{"formula": "In5P3Sb2", "sg": "I-4m2", "xc": "PET-OMAD-S (machine-learned potential)", "unit cell volume [Å³]": 576.2, "number of formula units Z": 2, "volume per atom [Å³]": 28.81}
{"formula": "Li3Au13", "sg": "Amm2", "xc": "r2SCAN", "unit cell volume [Å³]": 536.3, "number of atoms in the cell": 32, "volume per atom [Å³]": 16.76}
{"formula": "VRu2Zn", "sg": "P4/mmm", "xc": "LDA", "unit cell volume (Z = 1) [Å³]": 51.20, "volume per atom [Å³]": 12.80}
{"formula": "ZnSnN2", "sg": "P-6m2", "xc": "vdW-DF", "cell volume V (Z = 1) [Å³]": 66.32}
{"formula": "PbNb6Se8", "sg": "P-3", "xc": "r2SCAN+rVV10", "cell volume [Å³]": 304.8, "number of atoms in the cell": 15}
{"formula": "SnSi3C2Ge2", "sg": "P-4m2", "xc": "PET-MAD-S 1.6 (machine-learned potential)", "unit cell volume [Å³]": 129.5, "number of formula units Z": 1}
{"formula": "ordered TaRhGa0.5Al0.5", "sg": "Amm2", "xc": "HSE06", "volume of the conventional unit cell [Å³]": 180.6, "number of atoms in the cell": 12}
{"formula": "RbAgIn2Br8", "sg": "P-1", "xc": "r2SCAN", "cell volume [Å³]": 379.6, "number of formula units Z": 1}
{"formula": "cubic K2TeBr6", "xc": "r2SCAN", "unit cell volume (36 atoms) [Å³]": 1246, "volume per atom [Å³]": 34.60}
{"formula": "Na2UO3", "sg": "C2/m", "xc": "r2SCAN", "cell volume V [Å³]": 341.7, "number of formula units Z": 4, "volume per atom [Å³]": 14.24}
{"formula": "TaWMoC3", "sg": "R3", "xc": "LDA", "cell volume V (hexagonal axes, Z = 3) [Å³]": 188.2}
{"formula": "HfZr3N4", "sg": "Pmmm", "xc": "r2SCAN", "unit cell volume [Å³]": 95.56, "number of formula units Z": 1, "volume per atom [Å³]": 11.94}
{"formula": "LiPd6Be5", "sg": "Immm", "xc": "r2SCAN", "unit-cell volume [Å³]": 270.0, "number of formula units Z": 2, "volume per atom [Å³]": 11.25}
{"formula": "SiGe", "sg": "P3m1", "xc": "GFN1-xTB (tight binding)", "cell volume V [Å³]": 184.9, "number of formula units Z": 4}
{"formula": "Cs3SbI", "sg": "C2/m", "xc": "r2SCAN+rVV10", "cell volume V (20 atoms) [Å³]": 1065}
{"formula": "LiYF4", "sg": "P4/nbm", "xc": "r2SCAN", "unit cell volume [Å³]": 140.6, "number of formula units Z": 2, "volume per atom [Å³]": 11.72}
{"formula": "Rh4Ir2In2BC", "sg": "I4/mmm", "xc": "PET-OMat-S (machine-learned potential)", "unit-cell volume (20 atoms) [Å³]": 283.8}
{"formula": "ordered Sr0.5Ca1.5Si0.75Ge0.25", "sg": "Pm", "xc": "r2SCAN", "unit cell volume [Å³]": 349.4, "number of atoms in the cell": 12}
{"formula": "AlBAs2", "sg": "Pmn21", "xc": "HSE06", "cell volume V [Å³]": 143.0, "number of atoms in the cell": 8}
{"formula": "AgBSe2", "sg": "C2/m", "xc": "HSE06", "cell volume V (16 atoms) [Å³]": 331.3}
{"formula": "ScCo2BSi", "sg": "I4mm", "xc": "r2SCAN+rVV10", "unit cell volume (10 atoms) [Å³]": 115.3}
{"formula": "Ag2AlInSe4", "sg": "C2", "xc": "HSE06", "conventional cell volume [Å³]": 423.4, "number of formula units Z": 2}
{"formula": "t-HfO2", "xc": "LDA", "cell volume (Z = 2) [Å³]": 63.55}
{"formula": "InGa2Al3P6", "sg": "Pmm2", "xc": "r2SCAN", "cell volume (12 atoms) [Å³]": 255.0, "volume per atom [Å³]": 21.25}